DFT results

## Al2 Si1 Sr1 Zn1 [I4mm, tetragonal]
PBE results
volume of the conventional unit cell: 203.2 Å³
number of formula units Z: 2

## Pb3 S4 Zn1 [Pm-3m, cubic]
PBEsol results
volume of the conventional unit cell (Z = 1): 188.1 Å³